compound  symmetry  case  experiment  method  remark  result
HfV2C3  P-3m1  -  -  LAK  -  ΔH_f -0.6 eV per atom
KPd2O3  R-3m  -  -  DFT (r2SCAN)  -  total (electronic + ionic) dielectric constant 8
RbBiMnI6  P312  -  -  r2SCAN+U+rVV10  -  nearest-neighbour Mn–I distance 2.92 Å; nearest-neighbour Bi–I distance 3.08 Å; nearest-neighbour Rb–I distance 3.57 Å
ordered Mg0.5Cd0.5Sb2  C2  -  -  hybrid DFT (HSE06)  -  computed E_g 0.6 eV
SnWO4  P213  -  band gap 2.6 eV (β, cubic)  hybrid DFT (HSE06)  -  computed E_g 4.7 eV
6H-barium titanate  -  -  refractive index 2.2 (hexagonal, mean index); BaTiO3 (P4mm): electronic permittivity 5.8 (from n squared), size of the birefringence 0.056 (single crystal, at 546 nm, 298 K)  DFT (r2SCAN)  has imaginary modes  high-frequency dielectric constant 5.45; index of refraction 2.33; birefringence Δn 0.068; sub-bandgap reflectance 0.160; electronic polarizability volume 9.42 Å³ per formula unit; frequency of the highest polar LO mode 715 cm-1
Fe2CrAl  P4/mmm  -  -  DFT (r2SCAN)  -  nearest-neighbour Fe–Cr distance 2.45 Å; nearest-neighbour Fe–Al distance 2.55 Å
In0.5625Al0.1875Ga0.25As/InP on InP(001)  -  -  -  HSE06 + spin-orbit coupling  -  conduction band offset (second layer relative to the first layer) 0.151 eV; valence band offset (first layer relative to the second layer) 0.352 eV; computed band gap of the first layer 0.882 eV; computed band gap of the second layer 1.384 eV
Ta2Co  I4/mcm  -1% equibiaxial strain in (001)  -  EAM (force field)  -  lowest Γ-point phonon frequency excluding acoustic modes (imaginary reported as negative) 64.83 cm-1
Pd2Cu5Al  Pbam  -  -  DFT (r2SCAN)  -  ΔH_f -0.3 eV per atom
NaCl-type calcium selenide  -  -  a = 5.91 Å (rocksalt)  revPBE+D3  -  unit-cell edge length a 5.848 Å
Na5GeP3  P21/c  300 K  -  DFT (r2SCAN)  -  frequency below which phonons contribute 50% of κ_L in 100 nm grains 47 cm-1; frequency below which phonons contribute 90% of κ_L in 100 nm grains 184 cm-1
Hf5RhIr4  P4/mmm  -  -  MACE-MPA-0 (machine-learned potential)  without LO-TO splitting  top zone-centre optical mode 142 cm-1
La2RhSi  P21/m  -  -  DFT (r2SCAN)  -  imaginary part of the interband dielectric function at 3 eV 14; imaginary part of the interband dielectric function at 5 eV 8.4
Li5TlO4  P42/nmc  Mg_Tl, at the chemical potential limit most favorable to the defect  -  r2SCAN with HSE06 band edges  -  defect formation energy ΔH_D,q (q = +1, E_F = E_V) 2.10 eV; defect formation energy ΔH_D,q (q = 0, E_F = E_V) 1.86 eV; defect formation energy ΔH_D,q (q = -1, E_F = E_V) 3.06 eV
Sb2SeO6  Ccce  -  -  DFT (LDA)  -  m_h* (harmonic average over directions) 1.412 m_e